DFT results

[PET-MAD-S 1.6 (machine-learned potential)] trigonal Mg₆STe₅ (P3m1, trigonal): unit cell volume = 380.6 Å³, number of formula units Z = 1, volume per atom = 31.72 Å³
[EAM (force field)] cubic Ni₃Ti (Fm-3m, cubic): unit cell volume = 203.5 Å³, number of atoms in the cell = 16